Calculated properties

| Compound | Symmetry | Case | Theory | Result |
|---|---|---|---|---|
| TlAgThSe₃ | Cmcm, orthorhombic | T/K = 300 | r2SCAN+rVV10 | ω at 50% κ_ph accumulation 49 cm-1; ω at 90% κ_ph accumulation 139 cm-1 |
| Pr3GeO5(PO4) | P21/c | - | r2SCAN shifted to the HSE06 gap | long-wavelength index of refraction 1.84; electronic dielectric constant 3.38; index of refraction at 589 nm 1.86; long-wavelength birefringence 0.017; optical birefringence at 589 nm 0.018; V_d 52 |
| zinc blende GeC | - | - | HSE | computed E_g 2.41 eV |
| YPt₂Ga | P6₃/mmc, hexagonal | - | r²SCAN | electric field gradient V_zz at Y -4.43 ×10²¹ V/m²; (V_xx − V_yy)/V_zz at the Y site 0.00; electric field gradient V_zz at Ga 8.27 ×10²¹ V/m²; (V_xx − V_yy)/V_zz at the Ga site 0.00; Ga NQCC (absolute value) 34.2 MHz; Ga NQR frequency ν_NQR (highest line) 17.1 MHz |